First-principles data

## orthorhombic Ir<sub>2</sub>La<sub>4</sub>Ca [Ima2, no. 46]
DFT (r2SCAN) results
volume: 33.0 Å³/atom